Hf$_2$ZnSi$_2$ [C2/m] / r2SCAN / interband ε2 (3 eV) 16 / interband ε2 (5 eV) 12